Calculated properties

Q: What does r²SCAN+rVV10 give for KCaPuBr6 in P-31c?
A: The m*_DOS (electrons) is 21 m0, the effective density of states for electrons at room temperature is 2.4e+21 per cm³, the E(next same-spin CB) − E(lowest CB) is 0.00 eV, the mdh* is 24 m0, the NV (300 K) is 3e+21 per cm³ and the VB1–VB2 splitting in the spin channel of the VBM is 0.00 eV.

Q: What does DFT (r2SCAN) give for barium fluoride (BaF3) in Pmmn, #59?
A: The m*_DOS (electrons) is 23 m0, the effective density of states for electrons at room temperature is 2.7e+21 per cm³, the E(next same-spin CB) − E(lowest CB) is 0.00 eV, the hole effective mass mp* is 4.4 m0, the mdh* is 4.0 m0 and the NV (300 K) is 2e+20 per cm³.

Q: What does r²SCAN+rVV10 give for C28H24CoN18 in P-1?
A: The m*_DOS (electrons) is 11 m0, the effective density of states for electrons at room temperature is 9.7e+20 per cm³, the E(next same-spin CB) − E(lowest CB) is 1.50 eV, the energy offset to the CBM of the other spin channel is 1.53 eV, the mdh* is 15 m0 and the NV (300 K) is 1.4e+21 per cm³.

Task: estimate the r²SCAN+rVV10 result for cesium strontium niobium sulfide (CsSrNbS4) in P21/m, #11.
Answer: m*_DOS (electrons) 1.9 m0, effective density of states for electrons at room temperature 6.5e+19 per cm³, energy distance from the lowest conduction band to the next 0.23 eV, hole effective mass mp* 1.5 m0, mdh* 3.6 m0 and NV (300 K) 1.7e+20 per cm³

Task: estimate the r²SCAN+rVV10 result for thallium yttrium protactinium sulfide (Tl2Y2PaS6) in C2/m, #12.
Answer: m*_DOS (electrons) 2.3 m0, effective density of states for electrons at room temperature 8.8e+19 per cm³, E(next same-spin CB) − E(lowest CB) 0.04 eV, energy offset to the CBM of the other spin channel 0.14 eV, hole effective mass mp* 41 m0 and mdh* 11 m0

Task: estimate the r²SCAN+U result for Ba2FeTeO6 in I4/mmm.
Answer: m*_DOS (electrons) 0.34 m0, effective density of states for electrons at room temperature 5e+18 per cm³, E(next same-spin CB) − E(lowest CB) 1.38 eV, hole effective mass mp* 3.5 m0, mdh* 5.1 m0 and NV (300 K) 2.9e+20 per cm³

Q: What does r²SCAN+U give for RbSrTiF6 in Imma?
A: The m*_DOS (electrons) is 12 m0, the effective density of states for electrons at room temperature is 1e+21 per cm³, the E(next same-spin CB) − E(lowest CB) is 0.10 eV, the energy offset to the CBM of the other spin channel is 0.61 eV, the mdh* is 20 m0 and the NV (300 K) is 2.3e+21 per cm³.

Q: What does DFT (r2SCAN) give for B2 Na2 S5 in Pnma, #62?
A: The m*_DOS (electrons) is 4.9 m0, the effective density of states for electrons at room temperature is 2.8e+20 per cm³, the energy distance from the lowest conduction band to the next is 0.00 eV, the hole effective mass mp* is 3.3 m0, the mdh* is 6.7 m0 and the NV (300 K) is 4.4e+20 per cm³.

Q: What does DFT (r2SCAN) give for GeO in P212121?
A: The m*_DOS (electrons) is 0.68 m0, the effective density of states for electrons at room temperature is 1.4e+19 per cm³, the energy distance from the lowest conduction band to the next is 0.39 eV, the hole effective mass mp* is 1.0 m0, the mdh* is 1.5 m0 and the NV (300 K) is 4.8e+19 per cm³.

Q: What does DFT (r2SCAN) give for rubidium lead plutonium oxide (Rb2PbPu3O12) in R-3m, #166?
A: The m*_DOS (electrons) is 12 m0, the effective density of states for electrons at room temperature is 1e+21 per cm³, the E(next same-spin CB) − E(lowest CB) is 0.00 eV, the hole effective mass mp* is 14 m0, the mdh* is 9.8 m0 and the NV (300 K) is 7.7e+20 per cm³.

Q: What does r²SCAN+rVV10 give for C14H9Cl2N in P-1, #2?
A: The m*_DOS (electrons) is 8.8 m0, the effective density of states for electrons at room temperature is 6.6e+20 per cm³, the energy distance from the lowest conduction band to the next is 0.09 eV, the hole effective mass mp* is 3.3 m0, the mdh* is 3.0 m0 and the NV (300 K) is 1.3e+20 per cm³.

Task: estimate the r²SCAN+U result for sodium titanium oxide (NaTiO2) in C2/m, #12.
Answer: m*_DOS (electrons) 4.4 m0, effective density of states for electrons at room temperature 2.3e+20 per cm³, E(next same-spin CB) − E(lowest CB) 0.06 eV, hole effective mass mp* 8.1 m0, mdh* 13 m0 and NV (300 K) 1.2e+21 per cm³

Task: estimate the DFT (r2SCAN) result for zirconium cobalt rhodium arsenide (Zr2CoRhAs2) in Pm, #6.
Answer: m*_DOS (electrons) 2.9 m0, effective density of states for electrons at room temperature 1.3e+20 per cm³, energy distance from the lowest conduction band to the next 0.17 eV, hole effective mass mp* 0.86 m0, mdh* 1.3 m0 and NV (300 K) 3.7e+19 per cm³

Q: What does DFT (r2SCAN) give for Ca2 Cl3 O2 in C2/m, #12?
A: The m*_DOS (electrons) is 14 m0, the effective density of states for electrons at room temperature is 1.3e+21 per cm³, the E(next same-spin CB) − E(lowest CB) is 2.68 eV, the hole effective mass mp* is 17 m0, the mdh* is 15 m0 and the NV (300 K) is 1.4e+21 per cm³.

Task: estimate the r²SCAN+rVV10 result for RbPrHgSe3 in Cmcm.
Answer: m*_DOS (electrons) 0.25 m0, effective density of states for electrons at room temperature 3.2e+18 per cm³, energy distance from the lowest conduction band to the next 0.93 eV, hole effective mass mp* 0.88 m0, mdh* 1.1 m0 and NV (300 K) 3.1e+19 per cm³

Task: estimate the DFT (r2SCAN) result for K4TcO4 in C2/m.
Answer: m*_DOS (electrons) 13 m0, effective density of states for electrons at room temperature 1.2e+21 per cm³, E(next same-spin CB) − E(lowest CB) 0.32 eV, mdh* 23 m0, NV (300 K) 2.8e+21 per cm³ and VB1–VB2 splitting in the spin channel of the VBM 1.16 eV